r²SCAN+rVV10 gives MnSn$_2$O$_2$Cl$_2$ [C2/m, monoclinic] (UUD spin structure) a net magnetic moment μ of 0.24 μ_B/atom.
r²SCAN+rVV10 predicts that ordered CdTe$_{0.2}$S$_{0.8}$ [I$\bar{4}$, tetragonal] (temperature: 300) has a r2SCAN Boltzmann-transport lattice thermal conductivity κ$_l$ along the best-conducting direction at room temperature of 5.16 W/m-K, an isotopically pure average lattice thermal conductivity at room temperature (r2SCAN, BTE) of 4.94 W/m-K, a r2SCAN BTE 4ph share of heat-carrying phonon scattering at room temperature of 22.6 %, a Λ at κ$_{cum}$/κ$_L$ = 0.5 (r2SCAN phonon BTE, 300 K) of 143.6 nm, an aa component of the lattice thermal conductivity tensor at room temperature (BTE with r2SCAN force constants) of 5.16 W/m-K and a b-axis lattice thermal conductivity at room temperature from the Boltzmann transport equation with r2SCAN of 5.16 W/m-K.
r2SCAN predicts that Sr2AlZrS5 [Cmc21] has a Sr 4d partial density of states at the Fermi level per eV per Sr atom of 0.089, an Al 3p partial density of states at the Fermi level per eV per Al atom of 0.013, a Zr 4d partial density of states at the Fermi level per eV per Zr atom of 1.66 and a S 3p partial density of states at the Fermi level per eV per S atom of 0.054.
r2SCAN gives V$_5$Zn$_2$ [I4/mmm, tetragonal] a V$_{zz}$(Zn) of -2.89 ×10²¹ V/m², an asymmetry parameter of the electric field gradient at Zn of 0.15, a modulus of the zinc nuclear quadrupole coupling e²Qq/h of 8.52 MHz and a highest zero-field quadrupole resonance frequency of the Zn nuclei of 2.54 MHz.
r2SCAN gives Sr2CaIrO6 [P21/c] a stiffness matrix element C$_{44}$ of 59.9 GPa, a stiffness matrix element C$_{55}$ of 52.0 GPa, a stiffness matrix element C$_{66}$ of 75.3 GPa, a stiffness matrix element C$_{15}$ of -3.0 GPa, a stiffness matrix element C$_{25}$ of 5.0 GPa and a stiffness matrix element C$_{35}$ of -6.8 GPa.
r²SCAN+rVV10 gives Fr$_2$KScBr$_6$ [Fm$\bar{3}$m, cubic] a highest zero-field quadrupole resonance frequency of the Br nuclei of 39.2 MHz.
r2SCAN gives SrGd2F8 [C2/m] an E$_{form}$ of -4.34 eV atom⁻¹.
HSE06 gives Ca$_2$CoHfO$_6$ [P2$_1$/c, monoclinic] an electronic contribution to the dielectric constant of 5.58, an index of refraction (n) of 2.36, a birefringence magnitude of 0.032, a sub-gap reflectivity R of 0.164 and an α$_e$ of 16.3 Å³ per formula unit.
r²SCAN+U predicts that ZnCo$_3$Fe$_8$O$_{16}$ [P1, triclinic] has a maximum local magnetic moment of 3.96 μ_B, a magnetic polarization J of 0.74 T and an energy advantage of parallel spin alignment over the best alternative arrangement of -174 meV per magnetic atom.
LAK gives Cd4Se3O [P-43m] a directionally averaged hole effective mass (harmonic mean) of 0.201 m₀ and an alloy formation enthalpy from the F$\bar{4}$3m parent compounds CdSe and CdO of 72.40 meV per atom.
HSE06 predicts that SrCa$_3$Ru$_2$Ga$_2$ [Cm, monoclinic] (+2.25% shear, axes [010] and [100]) has a calculated bandgap of 0.00 eV.
r²SCAN+rVV10 predicts that HfSe$_3$ [P2$_1$/m, monoclinic] (at a temperature of 300 K) has an ω at 50% κ$_{ph}$ accumulation of 43 1/cm and an ω at 90% κ$_{ph}$ accumulation of 95 1/cm.
r2SCAN gives Sc$_4$Pd$_3$Au [R$\bar{3}$m, rhombohedral] (remark: metallic, and in good metals electrons carry most of the heat) a K/μ of 3.12, a compressional wave velocity of 4.64 km s⁻¹, a shear-wave speed c$_s$ of 2.20 km s⁻¹, an average acoustic velocity of 2.48 km s⁻¹, a Debye temp. of 280 K and a lower limit of lattice thermal conductivity of 0.73 W/m-K.
r2SCAN gives 3R-CaSi2 [R-3m] a 400–700 nm absorption cross section per volume of a sphere in water in the small-particle limit of 7.7 μm²/μm³ and a 700–1350 nm absorption cross section per volume of a sphere in water in the small-particle limit of 2.1 μm²/μm³.
r²SCAN+rVV10 gives CaBi$_2$Sb [P4/mmm, tetragonal] a resistivity–mean free path product along the worst axis of 12.5 ×10⁻¹⁶ Ω m².
r2SCAN predicts that TaVMn$_2$Fe$_2$Ge$_2$ [P$\bar{4}$m2, tetragonal] has a magnetic polarization J of 0.89 T and a Fermi-level spin polarization of -21 %.